First-principles data

According to r2SCAN with HSE06 band edges, the N vacancy (V(N)) in SrWON₂ [P1] (1a position, fractional coordinates 0.26, 0.71, 0.74, equilibrated with the crystal's decomposition phases) (remark: further charges may be stable) has a defect formation energy at the valence band maximum (q = +3) of -2.23 eV, a defect formation energy at the valence band maximum (q = +2) of -1.23 eV, a defect formation energy at the valence band maximum (q = +1) of -0.21 eV and a defect formation energy at the valence band maximum (q = 0) of 1.20 eV.

According to r2SCAN with HSE06 band edges, a Bi antisite on the Ag site (Bi(Ag)) in AgBiCr₂O₈ [I4̄] (Δμ from equilibrium with the host's decomposition products) (remark: further charges may be stable; By its imaginary polar vibration the perfect crystal would distort at 0 K, and these numbers are for the undistorted form) has a defect formation energy at the valence band maximum (q = +2) of -3.69 eV.